DFT results

Calculations on CuGaSnS4 (I-4, #82) with r2SCAN yield a largest Pockels coefficient of 4.12 pm/V, a largest n3r of 80.5 pm/V and a largest n3r over the permittivity along the field of 7.95 pm/V.
Calculations on Ge2OF4 (Cc, #9) with r2SCAN and r2SCAN+rVV10 yield a largest Pockels coefficient of 6.69 pm/V, a largest n3r of 23.8 pm/V and a largest n3r over the permittivity along the field of 3.55 pm/V.
Calculations on RbSc(SeO3)2 (P63mc, #186) with r2SCAN yield a largest Pockels coefficient of 1.01 pm/V, a largest n3r of 5.13 pm/V and a largest n3r over the permittivity along the field of 0.73 pm/V.
Calculations on AgCd2GaS4 (I-42m) with r2SCAN yield a largest Pockels coefficient of 3.45 pm/V, a largest n3r of 48.3 pm/V and a largest n3r over the permittivity along the field of 5.28 pm/V.
Calculations on ordered Ba0.75Sr0.25Si2O2N2 (P1, #1) with r2SCAN yield a largest Pockels coefficient of 1.00 pm/V, a largest n3r of 6.25 pm/V and a largest n3r over the permittivity along the field of 0.56 pm/V.
With r2SCAN, we obtain for Ta4Ir5Sb5 (I-4) a largest Pockels coefficient of 0.54 pm/V, a largest n3r of 34.7 pm/V and a largest n3r over the permittivity along the field of 1.57 pm/V.
Calculations on ordered CaGe0.5Si0.5N2 (I-4, #82) with r2SCAN yield a largest Pockels coefficient of 3.39 pm/V, a largest n3r of 37.7 pm/V and a largest n3r over the permittivity along the field of 2.14 pm/V.
With r2SCAN and r2SCAN+rVV10, we obtain for ordered AgTe0.5Se0.5S (Cc, #9) a largest Pockels coefficient of 15.9 pm/V, a largest n3r of 435 pm/V and a largest n3r over the permittivity along the field of 33.3 pm/V.
With r2SCAN, we obtain for Zn5In2S8 (I-4m2) a largest Pockels coefficient of 3.48 pm/V, a largest n3r of 45.6 pm/V and a largest n3r over the permittivity along the field of 4.85 pm/V.